Calculated properties

Crystal	Functional	BSE absorption cross-section at the first N K-edge peak [Mb]
hexagonal antiperovskite Ba3SbN	the Bethe-Salpeter equation for an X-ray absorption spectrum (on r2SCAN's bands)	2.07